Computed values

r2SCAN run on monoclinic zirconium(IV) oxide in P21/c, La_Zr-F_i (remark: the host may rearrange around La_Zr–F_i(0)) finished: metastable transition level above valence band (0/-1) = 1.46 eV
r2SCAN run on LaTiTaO6 in C2 (remark: signs depend on the cell's orientation) finished: piezoelectric strain coefficient (d14) = 1.2 pC/N, piezoelectric strain coefficient (d16) = -0.2 pC/N, piezoelectric strain coefficient (d21) = 0.0 pC/N, piezoelectric strain coefficient (d22) = 1.4 pC/N, piezoelectric strain coefficient (d23) = -1.2 pC/N, piezoelectric strain coefficient (d25) = 0.6 pC/N
r2SCAN+U run on CoAlTeO6 in C2/c finished: energy above hull = 108 meV/atom, density = 5.65 g/cm³, formation energy with spin-orbit coupling = -1.713 eV/atom
r2SCAN run on wilkmanite (trinickel tetraselenide) finished: width of hyperbolic range = 0.00 eV, mean interband ε2 from 800 to 2500 nm = 36
r2SCAN+U run on AcCo2O6 in C2/m finished: mean Bader charge (Co) = 1.74 e, mean Bader charge (Ac) = 2.43 e, mean Bader charge (O) = -0.99 e
PBEsol run on Ag2TiSeTe2 in Cmc21 finished: lowest optical phonon at the zone centre (negative if imaginary) = 19.00 cm⁻¹
r2SCAN+rVV10 run on Bi2O2(C4O4) in C2/m finished: mean electron effective mass = 2.70 m_e
r2SCAN run on V3W2 in C2/m finished: formation energy = -0.07 eV/atom
r2SCAN+U run on Ce2Br2Cl3 in C2/m finished: electrons per atom (filled shells, Cl 3p) = 5.4, band centre from the valence band top (filled shells, Cl 3p) = -5.51 eV
r2SCAN run on VW2Mo2 in R-3m finished: shear modulus = 126 GPa, Young's modulus = 328 GPa, Poisson ratio = 0.30, density = 13.3 g/cm³, hydrostatic bulk modulus = 277 GPa, universal anisotropy index = 0.20
r2SCAN run on La6Al2GeS14 in P3 (remark: signs depend on the cell's orientation) finished: Pockels coefficient (r33) = -0.86 pm/V, Pockels coefficient (r11) = -0.41 pm/V, Pockels coefficient (r22) = -0.35 pm/V, Pockels coefficient (r13) = -0.24 pm/V, Pockels coefficient (r51) = -0.16 pm/V, Pockels coefficient (r41) = 0.04 pm/V
r2SCAN run on Sc3Au4Si2 in C2/m finished: reflectance (450 nm) = 46 %, reflectance (550 nm) = 50 %, reflectance (633 nm) = 50 %, reflectance (650 nm) = 50 %
r2SCAN+rVV10 run on calcium dioxide in I41/acd finished: bulk modulus = 105 GPa
r2SCAN+rVV10 shifted to the HSE06 gap run on Rb2Cu2ThTe4 in C2/m finished: refractive index at 589 nm (nearly perpendicular to the ab plane) = 2.80, refractive index at 589 nm (along b) = 3.23, refractive index at 589 nm (at 5° from a) = 3.38
r2SCAN run on TaPdPtCu in I-4m2 finished: states at the Fermi level = 0.37 per eV per atom
PBEsol run on Sc8AsP5Se2 in Immm finished: density of states within about 0.4 eV of the Fermi level = 0.254 states/eV per atom
HSE06+SOC run on SrGe3S4 in Pm, CB electrons finished: highest power factor over relaxation time (300 K) = 5.1 ×10¹⁰ W/(m K² s), highest power factor over relaxation time (600 K) = 10 ×10¹⁰ W/(m K² s), highest power factor over relaxation time (900 K) = 15 ×10¹⁰ W/(m K² s)
r2SCAN run on KNa3Cd4F12 in Im-3 finished: formation energy = -2.66 eV/atom
r2SCAN run on double perovskite Ba2TmSbO6 finished: formation energy = -3.00 eV/atom
r2SCAN run on SrNiAs2 in Cmcm finished: unscreened plasma energy of free electrons = 3.79 eV, least unscreened plasma energy over polarisations = 2.26 eV, lowest plasmon = 15.21 eV, plasmonic quality −ε1/ε2 at 633 nm = 0.07, sunlight absorbed by an opaque piece = 45 %, daylight through a 10 nm film = 37 %
r2SCAN+SOC run on KHgAs in P63/mmc (remark: The undoped crystal's own electrons and holes change the coefficient by 10 μV/K or more up to 10²⁰ per cm³ at 300 K, up to 10²⁰ at 600 K and up to 10²⁰ at 900 K, and the second set's often at heavier doping and lower temperature too. Those values, of which some even have their sign reversed, hang on the gap, and on giving electrons and holes the same relaxation time. r2SCAN usually makes a gap too narrow) finished: undoped conductivity over relaxation time (300 K) = 1.9 ×10¹⁸ per Ω m s, undoped conductivity over relaxation time (600 K) = 5.9 ×10¹⁸ per Ω m s, undoped conductivity over relaxation time (900 K) = 11 ×10¹⁸ per Ω m s
r2SCAN run on Ba2PtAg3Sn4 in P-4m2 finished: electrons per atom (filled shells, Ba 5p) = 6.0, band centre from the Fermi level (filled shells, Ba 5p) = -13.68 eV, electrons per atom (filled shells, Pt 5d) = 9.2, band centre from the Fermi level (filled shells, Pt 5d) = -3.02 eV, electrons per atom (filled shells, Ag 4d) = 9.8, band centre from the Fermi level (filled shells, Ag 4d) = -5.18 eV
r2SCAN+rVV10 run on orthorhombic Pt3Ge2(001) on cubic Nb3Pt(111) finished: work of separation = 4.29 J/m², shortest distance across = 2.43 Å, contact potential = 1.01 eV
r2SCAN run on BaSr4Mg5 in P4/mmm finished: field gradient Vzz (Ba) = -3.76 ×10²¹ V/m², field gradient's asymmetry (Ba) = 0.00, quadrupole coupling size (Ba) = 21.4 MHz, highest NQR line (Ba) = 10.7 MHz
r2SCAN+U run on Ba3Zr2VO9 in C2/m finished: elastic constant (C46) = -5.6 GPa
PBEsol run on Li2YSbTe3Se in Pm finished: longitudinal speed of sound in a polycrystal = 3.369 km/s, transverse speed of sound in a polycrystal = 1.907 km/s, elastic Debye temperature = 212.2 K
r2SCAN run on Zr4Ti3N7 in P-1, Fe substituting for Ti (site 2 of 2), 1 in 6 finished: substitution energy = 3.50 eV
r2SCAN+rVV10 run on tetragonal La2BiO2(101) on orthorhombic La2TiO5(100) finished: shortest distance across = 2.37 Å, interface dipole = 0.06 eV
r2SCAN run on V7W2Mo2(40-3) slab in C2/m finished: surface energy = 2.83 J/m2
r2SCAN run on rhombohedral Lu6MoO12 finished: bulk modulus = 164 GPa
HSE06 run on Sr6S5Se in C2/m, +0.75% biaxial strain in the (001) plane finished: volume = 28.3 Å³/atom
r2SCAN+rVV10 run on cubic MgPd(110) on silicon carbide (110) (F-43m) (remark: this method failed a lab check: work of separation) finished: work of separation = 2.84 J/m²